{"compound": "orthorhombic Sn2Ir2Sc", "space_group": "Pmmn", "method": "r2SCAN", "volumetric mass density [g/cc]": 11.46, "energy relative to the most stable decomposition products [meV/atom]": 24, "atomization energy per atom [eV/atom]": 5.58, "density of states at the Fermi energy [per eV per atom]": 0.27}
{"compound": "rhombohedral Sn5Ge4", "space_group": "R-3m", "method": "r2SCAN", "volumetric mass density [g/cc]": 5.53, "energy relative to the most stable decomposition products [meV/atom]": 38, "atomization energy per atom [eV/atom]": 3.50, "density of states at the Fermi energy [per eV per atom]": 0.03}
{"compound": "orthorhombic AgCs2I3", "space_group": "Pnma", "method": "r²SCAN+rVV10", "volumetric mass density [g/cc]": 4.62, "energy relative to the most stable decomposition products [meV/atom]": -2, "atomization energy per atom [eV/atom]": 2.81}
{"compound": "hexagonal AlTi4C2As", "space_group": "P-6m2", "method": "r2SCAN", "volumetric mass density [g/cc]": 4.847, "nearest-neighbor distance averaged over all atoms [angstrom]": 2.287, "a [angstrom]": 3.121, "c-axis lattice parameter [angstrom]": 12.89, "average Ti-site bond length (3 nearest neighbors) [angstrom]": 2.131}
{"compound": "a-Si–Al–O–N (36 at.% Si, 2.7 at.% Al, 31.9 at.% O and 29.4 at.% N)", "method": "r²SCAN+rVV10", "remark": "a learned potential made the glass", "specific mass [g/cc]": 2.71}
{"compound": "orthorhombic TaInO", "space_group": "Pmma", "method": "r2SCAN", "volumetric mass density [g/cc]": 10.02, "atomization energy per atom [eV/atom]": 5.81, "density of states at the Fermi energy [per eV per atom]": 0.31}
{"compound": "tetragonal La5Sr2O3N4", "space_group": "I4/mmm", "method": "r²SCAN+rVV10", "volumetric mass density [g/cc]": 6.47, "energy relative to the most stable decomposition products [meV/atom]": 27, "atomization energy per atom [eV/atom]": 6.01, "density of states at the Fermi energy [per eV per atom]": 0.16}
{"compound": "monoclinic Pd2NbYSe5", "space_group": "P2_1/c", "method": "r²SCAN+rVV10", "volumetric mass density [g/cc]": 6.68, "energy relative to the most stable decomposition products [meV/atom]": 74, "atomization energy per atom [eV/atom]": 4.74, "density of states at the Fermi energy [per eV per atom]": 0.22}
{"compound": "La3Ga4", "space_group": "Immm", "method": "r²SCAN+rVV10", "volumetric mass density [g/cc]": 6.36, "energy relative to the most stable decomposition products [meV/atom]": 1, "atomization energy per atom [eV/atom]": 4.28, "density of states at the Fermi energy [per eV per atom]": 0.51}
{"compound": "trigonal Zn14AgTlS16", "space_group": "P3m1", "method": "r²SCANh", "volumetric mass density [g/cc]": 4.45}
{"compound": "CoGeB metallic glass (atomic ratio Co:Ge:B = 75:8:17)", "method": "r2SCAN", "remark": "a learned potential made the glass", "gravimetric density [g/cc]": 8.437, "⟨CN⟩": 12.105, "average distance between bonded atoms [angstrom]": 2.426, "formation energy [eV/atom]": 0.047}
{"compound": "AgZn2BO4", "space_group": "I-42m", "method": "r²SCAN+rVV10", "volumetric mass density [g/cc]": 6.33, "energy relative to the most stable decomposition products [meV/atom]": 36, "atomization energy per atom [eV/atom]": 4.70}
{"compound": "orthorhombic GaZnPO", "space_group": "Pca2_1", "method": "r²SCAN+rVV10", "volumetric mass density [g/cc]": 4.89, "energy relative to the most stable decomposition products [meV/atom]": 125, "atomization energy per atom [eV/atom]": 3.77}
{"compound": "cubic TiMg6Se8", "space_group": "Fm-3m", "method": "HSE06", "volumetric mass density [g/cc]": 4.281, "nearest-neighbor distance averaged over all atoms [angstrom]": 2.655, "a [angstrom]": 10.86, "average first-shell bond length around the Se site [angstrom]": 2.698}
{"compound": "trigonal niobium subcarbide", "space_group": "P-3m1", "method": "r2SCAN", "volumetric mass density [g/cc]": 7.75, "energy relative to the most stable decomposition products [meV/atom]": 11, "atomization energy per atom [eV/atom]": 7.41, "density of states at the Fermi energy [per eV per atom]": 0.27, "measured": "density = 7.85 g/cm³ (Mo2C type, x-ray); Nb2C (hexagonal, P63/mmc): cohesive energy = 8.1 eV per atom (atomization energy from thermochemical data at 298 K)"}
{"compound": "NiHfP metallic glass (atomic ratio Ni:Hf:P = 45:31:24)", "method": "r2SCAN", "remark": "a learned potential made the glass", "specific mass [g/cc]": 10.4}
{"compound": "a-Zn–Ge–W–O (20.3 at.% Zn, 9.8 at.% Ge, 7.5 at.% W and 62.4 at.% O)", "method": "r²SCAN+rVV10", "remark": "a learned potential made the glass", "specific mass [g/cc]": 5.53}
{"compound": "InGaNBi", "space_group": "Pm", "method": "PBEsol", "volumetric mass density [g/cc]": 7.966, "nearest-neighbor distance averaged over all atoms [angstrom]": 2.240, "a [angstrom]": 5.732, "unit-cell parameter b [angstrom]": 3.306, "c-axis lattice parameter [angstrom]": 9.119, "∠(a, c) of the conventional cell [°]": 100.6}
{"compound": "a-Al–Si–O (26 at.% Al, 11.7 at.% Si and 62.3 at.% O)", "method": "a learned potential", "specific mass [g/cc]": 2.697, "atomic number density ρ0 [atoms/nm³]": 80.159, "mean cation coordination number": 4.300}
{"compound": "orthorhombic InCdAsTe", "space_group": "Pmn2_1", "method": "r²SCAN+rVV10", "volumetric mass density [g/cc]": 5.73, "energy relative to the most stable decomposition products [meV/atom]": 26, "atomization energy per atom [eV/atom]": 2.80}
{"compound": "a-Te–O–Li–Ti (26.7 at.% Te, 61.7 at.% O, 10 at.% Li and 1.7 at.% Ti)", "method": "r²SCAN+rVV10", "remark": "a learned potential made the glass", "specific mass [g/cc]": 4.98}
{"compound": "a-Zn–Hf–Si–O (29.9 at.% Zn, 11.3 at.% Hf, 2.2 at.% Si and 56.7 at.% O)", "method": "r²SCAN+rVV10", "remark": "a learned potential made the glass", "gravimetric density [g/cc]": 6.621, "elastic modulus (E) [GPa]": 96.419, "mean cation coordination number": 4.670, "average distance between bonded atoms [angstrom]": 2.008, "formation energy [eV/atom]": -2.348}
{"compound": "MnNi3Ge2", "space_group": "P21/m", "method": "r2SCAN", "volumetric mass density [g/cc]": 8.29, "energy relative to the most stable decomposition products [meV/atom]": 28, "atomization energy per atom [eV/atom]": 4.43, "density of states at the Fermi energy [per eV per atom]": 0.51}
{"compound": "MoWB metallic glass (atomic ratio Mo:W:B = 54:6:40)", "method": "r2SCAN", "remark": "a learned potential made the glass", "specific mass [g/cc]": 9.31}